DFT results

## melt-quenched amorphous O71.43Ta28.57, point defect W_Ta, mean over sites
HSE06 results
remark: this method missed its lab check; a learned potential made the glass
vertical charge transition level above the VBM, charge -2 to -1: 3.73 eV
vertical trap depth below the conduction band edge for q = -2 → -1: 1.17 eV